r²SCAN predicts that Zr3SnS in Pnma has a Zr 4d PDOS at EF (states/eV/Zr atom) of 0.58, a Sn 5s PDOS at EF (states/eV/Sn atom) of 0.007, a Sn 5p PDOS at EF (states/eV/Sn atom) of 0.074 and a S 3p PDOS at EF (states/eV/S atom) of 0.054. r²SCAN predicts that Sc4Ni2PdCu in R-3m has a principal component of the electric field gradient at the nickel site of 0.06 ×10²¹ V/m², a quadrupole asymmetry parameter for nickel of 0.00, a magnitude of the Ni quadrupole coupling constant of 0.226 MHz, a highest Ni NQR frequency of 0.113 MHz, a principal component of the electric field gradient at the palladium site of -1.11 ×10²¹ V/m² and a quadrupole asymmetry parameter for palladium of 0.00. r²SCAN predicts that Ca5Pd4 in C2/m has an interband ε2 at 3 eV of 7.4 and an interband ε2 at 5 eV of 3.9. MACE-MPA-0 (machine-learned potential) predicts that V6GaIr in F4132, #210 (superlattice with 2/2 periodicity) has an average volume per atom of 13 Å³/atom. r²SCAN gives Ni2Ir in Cmcm, #63 an intensity reflection coefficient at 450 nm of 67 %, an intensity reflection coefficient at 550 nm of 70 %, an intensity reflection coefficient at 633 nm of 72 % and an intensity reflection coefficient at 650 nm of 72 %. LAK predicts that Ga2B2P3Sb in R3m, #160 (remark: doubtful: it includes the strain energy of another functional's geometry) has a formation energy of -0.2 eV/atom. PET-OMat-S (machine-learned potential) predicts that Ca2Mg3Ir in P63/mmc has a formation energy of -0.2 eV/atom. r²SCAN predicts that CsKS in Pnma has a formation energy of -1.3 eV/atom. r2SCAN+rVV10 gives La5SbSe4 in I4/mmm an intensity reflection coefficient at 450 nm of 20 %, an intensity reflection coefficient at 550 nm of 23 %, an intensity reflection coefficient at 633 nm of 19 % and an intensity reflection coefficient at 650 nm of 19 %. HSE gives the O_i defect in wolframite-type magnesium molybdate a (+/2+) double donor level above the valence band of 1.15 eV, a (+/2+) double donor level below the conduction band of 2.80 eV, a (0/+) donor level above the valence band of 1.55 eV, a (0/+) donor level below the conduction band of 2.40 eV, a (2−/0) transition level above the valence band of 3.34 eV and a (2−/0) transition level below the conduction band of 0.61 eV. r2SCAN+rVV10 with HSE06 band edges predicts that P-3m1 MgCl2(0001) on P63mc CdSe(10-10) has a valence band offset ΔEv (positive if lower in CdSe) of -2.85 eV and a conduction band offset ΔEc (positive if lower in CdSe) of 2.69 eV. GGA-PBEsol gives RbNaLi2Se2 in P4mm, #99 a formation energy of -1.2 eV/atom.